First-principles data

## CdTeSe in P2_13, cubic, element: Te
r²SCAN+rVV10, harmonic results
ω_upper/ω_lower of the lowest phonon gap (r2SCAN, 1 if none): 1.49
zero-point vibrational energy (ZPVE) from the r2SCAN meta-GGA: 19.9 meV/atom
S_vib(298 K, r2SCAN): 136.2 J/(mol K)
tellurium phonon band centre ωav (r2SCAN): 105 cm^-1
average force constant of the Te atoms from the r2SCAN meta-GGA: 105 N/m
RMS displacement of Te along one axis at 0 K (r2SCAN): 0.0407 Å

## Fe2IrSi in F-43m
r²SCAN, harmonic results
ω_upper/ω_lower of the lowest phonon gap (r2SCAN, 1 if none): 1.33
zero-point vibrational energy (ZPVE) from the r2SCAN meta-GGA: 40.7 meV/atom
S_vib(298 K, r2SCAN): 107.6 J/(mol K)